Simulation summary

- trirutile ZnTa2O6, (110) face, terminated by 2 O over O: DFT (r2SCAN) calculated E_g,surf 3.19 eV
- YAgSe2 [P-421m, tetragonal], (001) face, terminated by 2 Se over Y: DFT (r2SCAN) calculated E_g,surf 1.36 eV
- Tl6TeO6 [R-3, rhombohedral], (11-20) face, terminated by Tl over O: DFT (r2SCAN) calculated E_g,surf 2.00 eV